Compound, Space group, Method, Result
BaTa2As2, I4/mmm, r2SCAN, average partial charge on barium by Bader partitioning 1.32 e; average partial charge on tantalum by Bader partitioning 0.76 e; average partial charge on arsenic by Bader partitioning -1.42 e
Al4AuPtSr2, Amm2, r2SCAN, average partial charge on strontium by Bader partitioning 1.35 e; average partial charge on platinum by Bader partitioning -3.90 e; average partial charge on gold by Bader partitioning -3.29 e; average partial charge on aluminum by Bader partitioning 1.12 e
AuNbPdZn, P4mm, r2SCAN, average partial charge on niobium by Bader partitioning 1.00 e; average partial charge on palladium by Bader partitioning -0.71 e; average partial charge on gold by Bader partitioning -0.74 e; average partial charge on zinc by Bader partitioning 0.46 e
PPtSe2Y4, P2/m, r2SCAN, average partial charge on yttrium by Bader partitioning 1.80 e; average partial charge on platinum by Bader partitioning -2.19 e; average partial charge on phosphorus by Bader partitioning -2.01 e; average partial charge on selenium by Bader partitioning -1.50 e
CaLaSe2, I41/amd, r2SCAN+rVV10, average partial charge on calcium by Bader partitioning 1.45 e; average partial charge on lanthanum by Bader partitioning 1.59 e; average partial charge on selenium by Bader partitioning -1.52 e
C12H8Br2CoN4, Pnnm, r2SCAN+rVV10, average partial charge on cobalt by Bader partitioning 1.19 e; average partial charge on carbon by Bader partitioning 0.36 e; average partial charge on nitrogen by Bader partitioning -1.29 e; average partial charge on hydrogen by Bader partitioning 0.11 e; average partial charge on bromine by Bader partitioning -0.62 e
C10H8N6O7, P-1, r2SCAN+rVV10, average partial charge on carbon by Bader partitioning 0.47 e; average partial charge on hydrogen by Bader partitioning 0.30 e; average partial charge on oxygen by Bader partitioning -0.60 e; average partial charge on nitrogen by Bader partitioning -0.49 e
CrMnNb, Imma, r2SCAN, average partial charge on niobium by Bader partitioning 0.75 e; average partial charge on chromium by Bader partitioning -0.25 e; average partial charge on manganese by Bader partitioning -0.50 e
As5UY4, I4/m, r2SCAN, average partial charge on yttrium by Bader partitioning 1.81 e; average partial charge on uranium by Bader partitioning 1.70 e; average partial charge on arsenic by Bader partitioning -1.79 e
NiAl3 (nickel trialuminide), P4_2/n, r2SCAN, average partial charge on nickel by Bader partitioning -3.82 e; average partial charge on aluminum by Bader partitioning 1.27 e
Au5Ir2La4, P2/m, r2SCAN, average partial charge on lanthanum by Bader partitioning 1.60 e; average partial charge on iridium by Bader partitioning -1.15 e; average partial charge on gold by Bader partitioning -0.82 e
N4ZnZr6, Cmcm, r2SCAN, average partial charge on zinc by Bader partitioning -1.77 e; average partial charge on zirconium by Bader partitioning 1.60 e; average partial charge on nitrogen by Bader partitioning -1.96 e